Computed values

| crystal | space group | case | functional | remark | result |
|---|---|---|---|---|---|
| SrS3 | P-421m | electrons | HSE06+SOC | - | peak thermoelectric power factor per relaxation time at room temperature for a thermopower magnitude of 100 μV/K or more 7.5 ×10¹⁰ W/(m K² s) |
| chalcopyrite BeSiP2 | - | - | PBEsol, with HSE06's band energies | - | hole transport lifetime τtr 89 fs; μh along c (tetragonal, trigonal or hexagonal) 320 cm²/(V s); full-matrix-element hole mobility along the axis where it is largest 320 cm²/(V s); abs(S) at nh = 10¹⁸ cm⁻³ (same model) 470 uV/K; density of states effective mass m*d of holes from HSE06 bands 1.09 m0; basal-plane electron mobility (tetragonal, trigonal or hexagonal crystal) 560 cm²/(V s) |
| Cd2NpI8 | C2/m | - | r2SCAN+rVV10 | - | cohesive energy (E_coh) 2.57 eV atom⁻¹; ρ 5.32 g/cm^3; E_form (SOC) -0.808 eV atom⁻¹ |
| Sr4SiP4 | P-43n | - | r2SCAN+rVV10 | - | dE_g/dP -22.9 meV/GPa; theoretical band gap volume deformation potential 1.25 eV; theoretical volume deformation potential of the minimum direct band gap 1.25 eV; hydrostatic bulk modulus 54.5 GPa |
| a-Ti13.9Al13.1Hf8.5O64.5 | - | - | r2SCAN+rVV10 | a learned potential made the glass | mass density 5.162 g/cm^3; E-modulus 141.080 GPa; average coordination number of the cations 5.435; average bond length 1.951 Å; E_form -3.363 eV atom⁻¹ |
| CuCdAuSiTe4 | I-4, #82 | temperature: 300 | Boltzmann equation in PBEsol | - | phonon ⟨Γ/ω⟩ at room temperature (PBEsol, BTE) 4.15 %; ratio of off-diagonal to total phonon thermal conductivity at room temperature in a PBEsol BTE calculation 7.10 % |
| Mn2ZrO4 | P4122, #91 | - | r2SCAN+U | - | theoretical E_gap 2.45 eV |
| Ni4Pt | I4/m | - | r²SCAN | - | R at λ = 450 nm 70 %; R at λ = 550 nm 69 %; R at λ = 633 nm 71 %; R at λ = 650 nm 71 % |
| Na3AgO2 | Ibam, #72 | C-on-O substitution (C_O) | r2SCAN with HSE06 band edges | - | (0/1+) charge transition level above the VBM 1.02 eV; (0/1+) charge transition level below the CBM 1.26 eV; (1-/0) charge transition level above the VBM 1.99 eV; (1-/0) charge transition level below the CBM 0.29 eV |
| CeAuSiH | P-3m1 | - | r²SCAN | - | theoretical band gap including spin-orbit coupling 0.00 eV |
| CaCu2O4 | I41/a, #88 | - | r2SCAN+U | - | V/N 10.9 Å³/atom |
| La2SnZrO7 | Fd-3m | random alloy | r²SCAN | - | V/N 14.2 Å³/atom |